DFT results

We ran r2SCAN on FeSiTa$_{4}$ in P4/mcc and found that its closest Fe–Fe contact distance is 2.47 angstrom, its closest Si–Si contact distance is 2.47 angstrom and its Ta–Fe nearest-neighbor distance is 2.60 angstrom.